DFT results

Crystal & Symmetry & System & Method & Result \\
\hline
NbAs & I4$_1$md, No. 109 & (100) biaxial strain, ε = +1.2% & PBEsol & lowest optical phonon at the zone centre (negative if imaginary) 146.4 cm⁻¹ \\
AuZnIn & F$\bar{4}$3m, No. 216 & - & PBEsol & lowest optical phonon at the zone centre (negative if imaginary) 118.2 cm⁻¹; electrons' mean free path at 300 K 12.93 nm \\